Q: What does r2SCAN meta-GGA give for Zn2VN3 [Cmc21]?
A: The unit cell volume (24 atoms) is 275.0 Å³.

Task: estimate the MACE-MPA-0 (machine-learned potential) result for RbCl2 [I4/mmm, tetragonal].
Answer: unit cell volume 459.3 Å³, number of atoms in the cell 12 and volume per atom 38.27 Å³

Task: estimate the DFT (PBE) result for Mn3Zn9Si [P63/mmc, hexagonal].
Answer: unit cell volume (26 atoms) 374.7 Å³ and volume per atom 14.41 Å³

Q: What does r2SCAN meta-GGA give for Rh3Zn2In [P4/mmm, tetragonal]?
A: The unit cell volume (6 atoms) is 85.98 Å³ and the volume per atom is 14.33 Å³.